First-principles data

At the r2SCAN+rVV10 level, the TiTc(111)/Ba₄As₂O(001) interface (remark: this method failed a lab check: work of separation) shows an ideal work of separation (W_sep) of 1.65 J/m2.
At the DFT (PBEsol) level, MgAl₂GeN₄ (space group I4̄2m, no. 121) shows a Hill shear modulus of 99.38 GPa, a VRH Young's modulus of 251.8 GPa, an elastic stiffness constant C11 of 263.0 GPa, an elastic stiffness constant C12 of 129.6 GPa and an elastic stiffness constant C13 of 150.0 GPa.
According to r2SCAN meta-GGA, Zr₃O₃N₂ (space group Cm, no. 8) has a Pugh's ductility index (B/G) of 2.52, a longitudinal sound velocity v_L of 7.53 km/s, a v_t of 3.83 km/s, a v_m of 4.29 km/s, a θ_D of 527 K and a minimum lattice thermal conductivity κ_min of 1.4 W/(m K).
According to r2SCAN+rVV10, C₁₃H₁₆Cl₂N₄O₄S (space group P1̄, no. 2) has a C 2p electron count per atom (filled states) of 2.7, a normalized first moment of the occupied C 2p projected density of states about the VBM of -5.29 eV, a H 1s electron count per atom (filled states) of 0.7, a normalized first moment of the occupied H 1s projected density of states about the VBM of -5.40 eV, an O 2p electron count per atom (filled states) of 4.6 and a normalized first moment of the occupied O 2p projected density of states about the VBM of -3.78 eV.
According to HSE06 with independent particles, at long wavelengths, alpha-MnTe (space group P63/mmc) (wavelength: 248) has a long-wavelength refractive index (HSE06-IPA) of 3.18 and a static-limit birefringence Δn(0) at the HSE06 independent-particle level of 0.028. When it is measured, the refractive index is 3.26 (at 589 nm).
According to r2SCAN+rVV10, the ZrSi₂(010)/ZnGeAs₂(100) interface has a shortest interatomic distance across the interface of 2.33 Å.
According to r2SCAN+U, Pb₂Mn₂CrO₉ (space group P1̄, no. 2) has a band gap pressure coefficient of -17.8 meV/GPa, a calculated dE_g/d ln V of 1.03 eV, a calculated direct band gap deformation potential ∂E_g,dir/∂ln V of 0.81 eV, a normalized volume derivative of the magnetic moment, (V/M)(dM/dV) of 0.16 and an inverse volume compressibility of 58.0 GPa.
According to r2SCAN, with independent particles, Bi₃Rh₃O₁₁ (space group Pn3̄, no. 201) (gap: HSE06) has a thickness needed to block 193 nm light to OD 3 of 58 nm, an index of refraction of the film at 193 nm of 2.01 and a thin-film extinction coefficient (k) at λ = 193 nm of 1.81.
At the r2SCAN meta-GGA level, Na2HAt (space group P4/nmm) shows a ΔE_hull of 20 meV atom⁻¹, a crystallographic density D_x of 4.27 g/cm3 and a formation energy with SOC of -0.704 eV per atom.
At the r2SCAN meta-GGA level, VPd9Al2 (space group P4/mmm) shows a Fermi-level density of states of 0.58 per eV per atom.
According to r2SCAN meta-GGA, Ca₂Au₇ (space group Cmcm, no. 63) has a plasma frequency of 4.27 eV, a Fermi-surface rms average of v_F of 7.15 ×10⁵ m/s, a bulk resistivity × electron mean free path of 20.3 ×10⁻¹⁶ Ω m², an ω_p,min of 4.17 eV, a maximum plasma frequency of 4.33 eV and a product of bulk resistivity and mean free path (ρ_0λ) along the optimal axis of 20.0 ×10⁻¹⁶ Ω m².
According to HSE06 hybrid DFT, Ag₂IrF₆ (space group P4₂/mnm, no. 136) has a magnitude of the largest Ir magnetic moment within atomic spheres of 0.54 μB.